{"formula": "RuCoMn6", "sg": "Cmmm", "xc": "r²SCAN", "mean atomic volume [Å³ per atom]": 13.5}
{"formula": "zirconium orthogermanate (ZrGeO4)", "sg": "Cmmm", "xc": "r²SCAN", "calculated bandgap [eV]": 1.95}
{"formula": "PdKBrF2", "sg": "Cmcm", "xc": "r²SCAN", "R at λ = 450 nm [%]": 47, "R at λ = 550 nm [%]": 56, "R at λ = 633 nm [%]": 55, "R at λ = 650 nm [%]": 56}
{"formula": "V6Mo", "sg": "R-3", "case": "(11-20) surface, 5.6 Å film", "xc": "vdW-DF-cx", "work function φ [eV]": 4.29}